ZrSe<sub>2</sub> (space group P6<sub>3</sub>/mmc)
functional: r2SCAN+D3(BJ)
theoretical energy of the lowest unoccupied state relative to the highest occupied state: 0.181 eV